Simulation summary

r2SCAN+U fit to orders, Monte Carlo run on Ni3Mn2TeO8 (space group R-3m), transition: Curie finished: Curie temperature by the fit to orders = 82 K